DFT results

## zinc-blende gallium arsenide (No. 216), Li in an interstitial position complexed with antisite Ga on the As sublattice
r2SCAN results
transition level above valence band (+1/0): 0.00 eV
transition level above valence band (0/-1): 0.23 eV

## Pd3Rb2Se4 (No. 70), N-for-Se substitution
r2SCAN+rVV10 with HSE06 band edges results
transition level above valence band (+1/0): 0.06 eV
transition level below conduction band (+1/0): 1.57 eV
transition level above valence band (0/-1): 0.99 eV
transition level below conduction band (0/-1): 0.64 eV

## SrCa(CO3)2 (Pmc21), Sr vacancy
r2SCAN with HSE06 band edges results
remark: further charges may be stable
transition level above valence band (-1/-2): 2.46 eV
transition level below conduction band (-1/-2): 4.32 eV

## ScYO2Se (No. 11), antisite Y on the Sc sublattice
r2SCAN with HSE06 band edges results
transition level above valence band (+1/0): 0.03 eV
transition level below conduction band (+1/0): 3.22 eV

## PtSiSb (No. 61), Te-for-Sb substitution
r2SCAN with HSE06 band edges results
transition level above valence band (+1/0): 0.38 eV
transition level below conduction band (+1/0): 0.01 eV

## Ag3SbSe2S2 (No. 5), antisite Sb on the Ag sublattice, 2a site at (0, 0, 0)
r2SCAN+rVV10 with HSE06 band edges results
remark: further charges may be stable; From another starting structure this defect rearranged the whole cell, so a lower form exists, its energies are upper limits, and its levels may be wrong
transition level above valence band (+2/0): 0.44 eV
transition level below conduction band (+2/0): 0.64 eV

## GaLa3O6 (No. 36), H in an interstitial position
r2SCAN with HSE06 band edges results
transition level above valence band (+1/-1): 3.53 eV
transition level below conduction band (+1/-1): 1.95 eV

## lanthanum borogermanate (No. 144), F-for-O substitution, 3a site at (0.55, 0.39, 0.66)
r2SCAN with HSE06 band edges results
transition level above valence band (+1/-1): 3.29 eV
transition level below conduction band (+1/-1): 2.80 eV

## CuLiCO3 (No. 14), Mg-for-Cu substitution
HSE06 results
transition level above valence band (+1/-1): 2.14 eV
transition level below conduction band (+1/-1): 1.42 eV

## MgBaO2 (No. 63), Ba self-interstitial
DD-RSH-CAM results
remark: further charges may be stable
transition level above valence band (+2/+1): 5.44 eV
transition level below conduction band (+2/+1): 0.80 eV

## monoclinic ZrO2 (P21/c), Ge on Zr's site next to Sr on Zr's site
HSE06 results
remark: the host may rearrange around Ge_Zr–Sr_Zr(+1); a lower state of Ge_Zr–Sr_Zr(+1) may be missing; the host may rearrange around Ge_Zr–Sr_Zr(0)
transition level above valence band (+1/0): 0.49 eV
transition level below conduction band (+1/0): 4.71 eV

## ScBa2O3F (No. 107), O vacancy, 4b position, fractional coordinates 0, 0.5, 0.14
HSE06 results
remark: further charges may be stable
transition level above valence band (+2/+1): 2.87 eV
transition level below conduction band (+2/+1): 2.17 eV
transition level above valence band (+1/0): 3.89 eV
transition level below conduction band (+1/0): 1.15 eV